First-principles data

[MACE-MPA-0 (machine-learned potential)] InLuO3 (space group R3c), lattice parameters set to LuBiO3 values: bulk modulus = 72 GPa
[DFT (r2SCAN)] Sc3Au2Al (space group P4/mmm): bulk modulus = 101 GPa